Computed values

We ran PET-OMat-S (machine-learned potential) on Ni2AuCuSn4 [P-3m1] and found that its E_f is -0.2 eV/atom. We ran HSE06 on RbTlUCl6 [P-31c, No. 163] and found that its calculated bandgap is 3.2 eV.